Q: What does r2SCAN+rVV10 give for AsO in P3m1?
A: The unit cell volume (Z = 12) is 540.5 Å³.

Q: What does r²SCAN give for LiCu2Al4 in R-3m?
A: The unit-cell volume (hexagonal axes, Z = 3) is 299.9 Å³.

Q: What does r2SCAN+U+rVV10 give for Co2O3 in C2/m?
A: The unit cell volume is 104.2 Å³ and the number of atoms in the cell is 10.

Task: estimate the r²SCAN result for Au3Pt in R-3m.
Answer: cell volume V (hexagonal axes) 202.6 Å³ and number of formula units Z 3

Task: estimate the rVV10 result for PbSi3C3Sn in P3m1.
Answer: cell volume V (Z = 1) 125.2 Å³ and volume per atom 15.64 Å³

Q: What does GGA-PBEsol give for TlCdLi2 in F-43m?
A: The volume of the conventional unit cell (Z = 4) is 304.3 Å³.

Q: What does MACE-MPA-0+D3(BJ) (machine-learned potential) give for HfGe2SiO8 in P3m1?
A: The volume of the conventional unit cell (12 atoms) is 267.1 Å³.

Q: What does r²SCAN give for KAg3ZrSe4 in P-43m?
A: The conventional cell volume is 273.2 Å³ and the number of atoms in the cell is 9.